Computed values

[DFT-PBEsol] ordered KI0.25Cl0.75 [Pm-3m, cubic]: ne − no = 0.000
[DFT-PBEsol] ordered RbBr0.75Cl0.25 [Pm-3m, cubic]: ne − no = 0.000